With r2SCAN, we obtain for lithium tellurate [P4122] an electron Fröhlich coupling constant of 2.20, a polaron binding energy for electrons of 165 meV, a polaron-renormalized electron effective mass of 0.97 m₀, an αh of 7.70 and an average LO phonon energy of 73 meV.
With r2SCAN, we obtain for the (100) surface plane of Pt4Mo [I4/m] (9.3 Å slab) a surface energy γ of 2.63 J/m².
Calculations on Pb4Zr3TiO12 [Pm] with HSE06 yield a computed energy gap of 3.92 eV.
With r2SCAN, we obtain for the Se 3d core level of AlHg2AgSe4 [I-42m] (reference: 2H-NbSe2, in space group 194) an EB measured from E_VBM of 53.44 eV, a core-level ΔEb of 0.34 eV, an initial-state shift of -0.11 eV and a BE shift due to core-hole screening of 0.45 eV.
Calculations on GaInCuZr [Pmmm] with r2SCAN yield a magnitude of the Cu quadrupole coupling constant of 13.7 MHz, a highest ν_NQR(Cu) of 6.88 MHz, an indium electric field gradient (Vzz) of 13.2 ×10²¹ V/m², a ηQ(In) of 0.51, a magnitude of the In quadrupole coupling constant of 246 MHz and a highest ν_NQR(In) of 40.2 MHz.
With r²SCAN + SOC, we obtain for electrons in ZrNa2Se3 [C2/m] a peak thermoelectric power factor per relaxation time at room temperature of 14 ×10¹⁰ W/(m K² s), a peak thermoelectric power factor per relaxation time at 600 K of 30 ×10¹⁰ W/(m K² s) and a peak thermoelectric power factor per relaxation time at 900 K of 36 ×10¹⁰ W/(m K² s).
With r²SCAN+rVV10, we obtain for the (10-11) surface plane of CdI2-type germanium diiodide [P-3m1] (I-terminated, with Ge beneath) a surface energy γ of 0.26 J/m².
Calculations on NbLu3O7 [P-1] with r2SCAN yield a conduction-band density-of-states effective mass of 4.0 m₀, a CB effective density of states at room temperature of 2e+20 cm^-3, an energy difference between the first and second conduction bands of 0.08 eV, an effective mass (holes) of 2.6 m₀, a m*_DOS,h of 3.1 m₀ and an effective valence band density of states (300 K) of 1.4e+20 cm^-3.
With r2SCAN, we obtain for Sc3Sb2 [Pnma] a Sc 3d partial density of states at the Fermi level per eV per Sc atom of 0.97, a Sb 5s partial density of states at the Fermi level per eV per Sb atom of 0.005 and a Sb 5p partial density of states at the Fermi level per eV per Sb atom of 0.077.
Calculations on K2AgGa3F12 [R-3m] with r2SCAN yield a Bader partial charge averaged over K sites of 0.93 e, a Bader partial charge averaged over Ag sites of 0.81 e, a Bader partial charge averaged over Ga sites of 2.21 e and a Bader partial charge averaged over F sites of -0.77 e.
With r²SCAN+rVV10, we obtain for Rb2UO2I4 [C2/m] a magnitude of the I quadrupole coupling constant of 264 MHz and a highest ν_NQR(I) of 70.2 MHz.
Calculations on Al3P2As [C222] with LDA yield a conduction-band effective mass of 0.30 m₀.
Calculations on chromium sulfide bromide [Pmmn] with r²SCAN+rVV10 yield a ρ_calc of 4.09 g/cc, a formation energy with respect to competing phases of -3 meV per atom and a cohesive energy of 3.84 eV/atom. When CrSBr (Pmmn) is measured, the density is 4.099 g/cm³ (single crystal, 294 K, X-ray density, single-crystal X-ray diffraction).
Calculations on VSnMgF6 [P-31c] with r²SCAN+U (remark: has imaginary modes) yield a wavenumber of the most imaginary phonon mode of -26 cm^-1, a phonon cutoff frequency of 518 cm^-1 and a highest zone-center longitudinal optical phonon frequency of 518 cm^-1.
Calculations on CaIrCuGe2 [I-4m2] with r2SCAN yield a Bader partial charge averaged over Ca sites of 1.42 e, a Bader partial charge averaged over Ir sites of -1.06 e, a Bader partial charge averaged over Cu sites of 0.00 e and a Bader partial charge averaged over Ge sites of -0.18 e.
Calculations on La2Cu4Zn5 [Fmmm] with r2SCAN yield an ε″ (interband, 3 eV) of 11 and an ε″ (interband, 5 eV) of 7.5.